DFT results

La2MgIr3Ge4 in No. 115 by DFT (r2SCAN) → energy above hull 44 meV/atom, cohesive energy 5.43 eV/atom, states at Fermi level 0.55 per eV per atom, unenhanced Sommerfeld coefficient 13.0 mJ/(mol K²), density 9.98 g/cm³, formation energy with spin-orbit coupling -0.779 eV/atom
Sc4PdAl in No. 216 by DFT (r2SCAN) → energy above hull 8 meV/atom, cohesive energy 4.48 eV/atom, states at Fermi level 0.84 per eV per atom, unenhanced Sommerfeld coefficient 11.88 mJ/(mol K²), density 4.08 g/cm³
La3CoCu in No. 2 by DFT (r2SCAN) → energy above hull 65 meV/atom, cohesive energy 4.12 eV/atom, states at Fermi level 0.89 per eV per atom, unenhanced Sommerfeld coefficient 10.55 mJ/(mol K²), density 6.58 g/cm³
CoNi3 in Pmm2 by DFT (r2SCAN) → energy above hull 36 meV/atom, cohesive energy 4.65 eV/atom, states at Fermi level 1.32 per eV per atom, unenhanced Sommerfeld coefficient 12.44 mJ/(mol K²), density 9.23 g/cm³
MgTiPd in No. 129 by DFT (r2SCAN) → energy above hull 0.0 meV/atom, cohesive energy 3.99 eV/atom, states at Fermi level 0.55 per eV per atom, unenhanced Sommerfeld coefficient 3.90 mJ/(mol K²), density 5.80 g/cm³
Mn2Co5GeB2 in P4/mbm by DFT (r2SCAN) → energy above hull 21 meV/atom, cohesive energy 4.89 eV/atom, states at Fermi level 0.46 per eV per atom, unenhanced Sommerfeld coefficient 10.7 mJ/(mol K²), density 8.16 g/cm³
SrNi2Ir in R-3m by DFT (r2SCAN) → energy above hull 23 meV/atom, cohesive energy 4.71 eV/atom, states at Fermi level 1.25 per eV per atom, unenhanced Sommerfeld coefficient 11.84 mJ/(mol K²), density 8.51 g/cm³, formation energy with spin-orbit coupling -0.160 eV/atom
Y2Ni2Rh5Zn in No. 127 by DFT (r2SCAN) → energy above hull 84 meV/atom, cohesive energy 5.09 eV/atom, states at Fermi level 0.76 per eV per atom, unenhanced Sommerfeld coefficient 17.9 mJ/(mol K²), density 9.33 g/cm³
Pd2CuZn3Al3 in No. 189 by DFT (r2SCAN) → energy above hull 89 meV/atom, cohesive energy 3.43 eV/atom, states at Fermi level 0.25 per eV per atom, unenhanced Sommerfeld coefficient 5.22 mJ/(mol K²), density 7.21 g/cm³
Ca8PdCu2 in No. 8 by DFT (r2SCAN) → energy above hull 97 meV/atom, cohesive energy 2.70 eV/atom, states at Fermi level 0.71 per eV per atom, unenhanced Sommerfeld coefficient 18.3 mJ/(mol K²), density 2.62 g/cm³
Fe2CoPd9 in No. 123 by DFT (r2SCAN) → energy above hull 30 meV/atom, cohesive energy 4.35 eV/atom, states at Fermi level 0.59 per eV per atom, unenhanced Sommerfeld coefficient 16.8 mJ/(mol K²), density 10.89 g/cm³
Sr3Mg2In3 in Immm by DFT (r2SCAN) → energy above hull 103 meV/atom, cohesive energy 2.36 eV/atom, states at Fermi level 0.40 per eV per atom, unenhanced Sommerfeld coefficient 7.60 mJ/(mol K²), density 4.53 g/cm³
Y3O in No. 182 by DFT (r2SCAN) → energy above hull 94 meV/atom, cohesive energy 5.32 eV/atom, states at Fermi level 0.86 per eV per atom, unenhanced Sommerfeld coefficient 8.12 mJ/(mol K²), density 5.02 g/cm³
IrPdAl4 in No. 12 by DFT (r2SCAN) → energy above hull 103 meV/atom, cohesive energy 4.97 eV/atom, states at Fermi level 0.19 per eV per atom, unenhanced Sommerfeld coefficient 2.70 mJ/(mol K²), density 7.85 g/cm³, formation energy with spin-orbit coupling -0.697 eV/atom
NbNi2Zn2 in No. 65 by DFT (r2SCAN) → energy above hull 117 meV/atom, cohesive energy 3.87 eV/atom, states at Fermi level 0.55 per eV per atom, unenhanced Sommerfeld coefficient 6.55 mJ/(mol K²), density 8.34 g/cm³
Sr3Ge2Si2 in Immm by DFT (r2SCAN) → energy above hull 37 meV/atom, cohesive energy 3.77 eV/atom, states at Fermi level 0.50 per eV per atom, unenhanced Sommerfeld coefficient 8.33 mJ/(mol K²), density 4.21 g/cm³
BaSr2Au4 in Immm by DFT (r2SCAN) → energy above hull 0.0 meV/atom, cohesive energy 3.59 eV/atom, states at Fermi level 0.43 per eV per atom, unenhanced Sommerfeld coefficient 7.07 mJ/(mol K²), density 8.96 g/cm³, formation energy with spin-orbit coupling -0.815 eV/atom
Ca2Ag3Ga4Sn in No. 115 by DFT (r2SCAN) → energy above hull 67 meV/atom, cohesive energy 3.06 eV/atom, states at Fermi level 0.36 per eV per atom, unenhanced Sommerfeld coefficient 8.5 mJ/(mol K²), density 6.29 g/cm³, formation energy with spin-orbit coupling -0.318 eV/atom
Ca2Au4Zn5 in No. 69 by DFT (r2SCAN) → energy above hull 23 meV/atom, cohesive energy 2.78 eV/atom, states at Fermi level 0.47 per eV per atom, unenhanced Sommerfeld coefficient 12.1 mJ/(mol K²), density 9.34 g/cm³, formation energy with spin-orbit coupling -0.502 eV/atom
CsPbCo2Cl8 in No. 148 by r2SCAN+U+rVV10 → energy above hull 95 meV/atom, states at Fermi level 0.40 per eV per atom, unenhanced Sommerfeld coefficient 11.4 mJ/(mol K²), density 3.71 g/cm³, formation energy with spin-orbit coupling -1.189 eV/atom
LaFeCoC2 in I-4m2 by DFT (r2SCAN) → energy above hull 151 meV/atom, cohesive energy 5.84 eV/atom, states at Fermi level 0.38 per eV per atom, unenhanced Sommerfeld coefficient 4.45 mJ/(mol K²), density 7.58 g/cm³
RhRu2O6 in No. 150 by DFT (r2SCAN) → energy above hull 61 meV/atom, cohesive energy 4.97 eV/atom, states at Fermi level 0.30 per eV per atom, unenhanced Sommerfeld coefficient 6.30 mJ/(mol K²), density 7.18 g/cm³
Zr3RhPtAuZn3 in No. 174 by DFT (r2SCAN) → energy above hull 4 meV/atom, cohesive energy 4.73 eV/atom, states at Fermi level 0.49 per eV per atom, unenhanced Sommerfeld coefficient 10.44 mJ/(mol K²), density 10.23 g/cm³, formation energy with spin-orbit coupling -0.740 eV/atom
Pd2InTe3 in No. 164 by r2SCAN+rVV10 → energy above hull 8 meV/atom, cohesive energy 3.59 eV/atom, states at Fermi level 0.39 per eV per atom, unenhanced Sommerfeld coefficient 5.46 mJ/(mol K²), density 8.02 g/cm³, formation energy with spin-orbit coupling -0.404 eV/atom
NbRe in No. 221 by DFT (r2SCAN) → energy above hull 0.0 meV/atom, cohesive energy 7.34 eV/atom, states at Fermi level 0.22 per eV per atom, unenhanced Sommerfeld coefficient 1.06 mJ/(mol K²), density 14.27 g/cm³, formation energy with spin-orbit coupling -0.337 eV/atom; vs experimental value: Nb0.5Re0.5 (alloy, σ, P42/mnm): density = 14.4 g/cm³
La2CdIn5 in No. 139 by DFT (r2SCAN) → energy above hull 23 meV/atom, cohesive energy 3.16 eV/atom, states at Fermi level 0.50 per eV per atom, unenhanced Sommerfeld coefficient 9.44 mJ/(mol K²), density 7.46 g/cm³
Ag13Zn3 in No. 38 by DFT (r2SCAN) → energy above hull 14 meV/atom, cohesive energy 2.61 eV/atom, states at Fermi level 0.26 per eV per atom, unenhanced Sommerfeld coefficient 9.8 mJ/(mol K²), density 9.94 g/cm³
Sr3Ag5In6 in No. 59 by DFT (r2SCAN) → energy above hull 31 meV/atom, cohesive energy 2.81 eV/atom, states at Fermi level 0.39 per eV per atom, unenhanced Sommerfeld coefficient 13.0 mJ/(mol K²), density 7.13 g/cm³
PaRh2Pt in No. 123 by DFT (r2SCAN) → energy above hull 0.0 meV/atom, cohesive energy 6.77 eV/atom, states at Fermi level 0.80 per eV per atom, unenhanced Sommerfeld coefficient 7.52 mJ/(mol K²), density 15.65 g/cm³, formation energy with spin-orbit coupling -1.062 eV/atom
CrFe2GaN in No. 12 by DFT (r2SCAN) → energy above hull 257 meV/atom, cohesive energy 4.25 eV/atom, states at Fermi level 0.41 per eV per atom, unenhanced Sommerfeld coefficient 4.80 mJ/(mol K²), density 7.08 g/cm³
Ti2Pd3Cu in No. 99 by DFT (r2SCAN) → energy above hull 0.0 meV/atom, cohesive energy 4.83 eV/atom, states at Fermi level 0.36 per eV per atom, unenhanced Sommerfeld coefficient 5.16 mJ/(mol K²), density 8.99 g/cm³
FePd4Pt4 in I4/mmm by DFT (r2SCAN) → energy above hull 9 meV/atom, cohesive energy 5.01 eV/atom, states at Fermi level 0.68 per eV per atom, unenhanced Sommerfeld coefficient 14.49 mJ/(mol K²), density 15.66 g/cm³, formation energy with spin-orbit coupling -0.142 eV/atom